With DFT (r2SCAN), we obtain for Mg2Na3SbO6 (131) (#12) a VBM depth below vacuum of 4.81 eV.

With DFT (r2SCAN), we obtain for Sn2AlLa5 (#140) a magnetic moment per atom of 0.23 Bohr magnetons per atom.

With r2SCAN and r2SCAN+rVV10, we obtain for AsPO4 (#11) (remark: has imaginary modes) an ε∞ of 3.35, a refractive index (RI) of 1.83, a n_max − n_min of 0.265, a R (below Eg) of 0.086, an electronic polarisability of 7.91 Å³ per formula unit and a largest ωLO among the polar modes of 1230 cm⁻¹.

Calculations on ordered Zn0.25Cd0.75AlAsO (#1) with DFT (r2SCAN) yield a calculated energy band gap of 0.86 eV.

With DFT (r2SCAN), we obtain for Cu2InAlS4 (I-42m) an EFG tensor eigenvalue Vzz for Cu of -0.94 ×10²¹ V/m², an electric field gradient asymmetry η at the copper nucleus of 0.00, an absolute value of eQV_zz/h at the copper nucleus of 5.00 MHz, a maximum copper nuclear quadrupole resonance (NQR) frequency of 2.50 MHz, an EFG tensor eigenvalue Vzz for In of 4.24 ×10²¹ V/m² and an electric field gradient asymmetry η at the indium nucleus of 0.00.

Calculations on Ba2HgAuAs2 (P-6m2) with DFT-PBEsol yield an average DOS within approximately ±0.2 eV of the Fermi level of 0.686 states/eV per atom, a shear modulus (VRH average) of 18.42 GPa, a Young's modulus (Voigt–Reuss–Hill average) of 49.15 GPa, a c11 of 78.68 GPa, a c12 of 46.96 GPa and a c13 of 37.13 GPa.

Calculations on EuHgSnS4 (Ama2) with PBEsol+U yield a longitudinal e_max of 0.33 C m⁻², a maximum longitudinal piezoelectric coefficient d33* of 6.6 pC/N, a maximum shear piezoelectric coefficient d of 10.5 pC/N, a magnitude of dh of 4.8 pC/N, a maximum longitudinal g coefficient of 46.6 mV m/N and a largest electromechanical coupling k_t² of 1.1 %.

Calculations on an Y2Au/SiGe (001) stack with r2SCAN with HSE06 band edges (remark: this method failed its lab check) yield a Schottky barrier Φn of 0.22 eV and a Schottky barrier Φp of 0.81 eV.

With LDA (VWN), we obtain for SnAlNb6 (#200) a calculated energy band gap of 0.00 eV.

Calculations on SnLa2CaC (#123) with DFT (r2SCAN) yield a K0 of 61 GPa.

Calculations on Au3Y (#223) with DFT (r2SCAN) yield an interband part of Im ε(ω) at a photon energy of 0.5 eV of 57, an interband part of Im ε(ω) at a photon energy of 0.75 eV of 71, an interband part of Im ε(ω) at a photon energy of 1 eV of 44, an interband part of Im ε(ω) at a photon energy of 1.25 eV of 23, an interband part of Im ε(ω) at a photon energy of 1.5 eV of 21 and an interband part of Im ε(ω) at a photon energy of 2 eV of 22.

With DFT (r2SCAN), we obtain for YFe2CP (Cmcm) a shortest Fe–C bond length of 1.83 Å, a shortest Fe–P bond length of 2.36 Å and a shortest Y–C bond length of 2.53 Å.